Simulation summary

| Compound | Symmetry | Functional | Result |
|---|---|---|---|
| TaSnS4 | C2/m | r²SCAN+rVV10 | unscreened Drude plasma frequency ħω_p 3.03 eV; minimum unscreened plasma energy over polarizations 0.96 eV; lowest volume plasmon energy Ep 19.61 eV; αs (opaque sample) 64 %; luminous transmittance of a 10 nm thick film 51 %; width of the photon-energy range with hyperbolic dispersion 0.45 eV |
| BiSn2Ag | P4/mmm | r²SCAN+rVV10 | unscreened Drude plasma frequency ħω_p 8.31 eV; minimum unscreened plasma energy over polarizations 6.90 eV; lowest volume plasmon energy Ep 12.69 eV; −ε1/ε2 at 633 nm 1.1; αs (opaque sample) 18 %; luminous transmittance of a 10 nm thick film 14 % |
| BaAuIn4 | Cmcm | r2SCAN | unscreened Drude plasma frequency ħω_p 4.55 eV; minimum unscreened plasma energy over polarizations 4.08 eV; lowest volume plasmon energy Ep 10.76 eV; −ε1/ε2 at 633 nm 0.80; αs (opaque sample) 29 %; luminous transmittance of a 10 nm thick film 23 % |
| AlPdCoZr | F-43m | r2SCAN | unscreened Drude plasma frequency ħω_p 3.57 eV; lowest volume plasmon energy Ep 15.12 eV; αs (opaque sample) 51 %; luminous transmittance of a 10 nm thick film 24 %; average interband ε₂ between 800 and 2500 nm 23 |